{"formula": "YbTe", "sg": "Fm-3m", "xc": "revPBE", "remark": "the same as its TO mode, since it is a metal in this method", "LO phonon at Γ [cm⁻¹]": 103, "expt.": "zone-centre LO phonon 145 cm⁻¹ (IR)"}
{"formula": "Ruddlesden-Popper Sr2TiO4", "xc": "r2SCAN+D3", "remark": "the highest of several in any direction", "LO phonon at Γ [cm⁻¹]": 740}